Simulation summary

wolframite InTaO4 (P2/c); B3PW91; theoretical E_g (direct) 5.706 eV
CdI2-type silicon disulfide (P3̄m1); r2SCAN0; theoretical E_g (direct) 3.879 eV
RhLiRb₂F₆ (Fm3̄m); M08-SO; theoretical E_g (direct) 8.630 eV
CdBeGe₂As₄ (I4̄2m); HSE06; theoretical E_g (direct) 0.317 eV
Zn₃Cd₃SeTe₅ (P3m1); r2SCAN; theoretical E_g (direct) 0.763 eV
InTlNa₂I₄ (Imma); PBEsol; theoretical E_g (direct) 2.442 eV
ZnCdMg₂Te₄ (Cm); PBEsol; theoretical E_g (direct) 1.379 eV
Sr₅BaSPo₃Te₂ (Cm); r2SCAN; theoretical E_g (direct) 2.051 eV
Al₄PAs₂Sb (P4̄m2), at the lattice parameters of Ga₄PAs₂Sb; r2SCAN0; theoretical E_g (direct) 2.460 eV
YSi₂TaSe₈ (I4̄m2); DD-r2SCANH; theoretical E_g (direct) 1.240 eV
C6H4BrAsO2 (P1), at 2 GPa; r2SCAN+D3(BJ); theoretical E_g (direct) 2.780 eV
Cu3PS4 (I-42m); HSE06; theoretical E_g (direct) 2.354 eV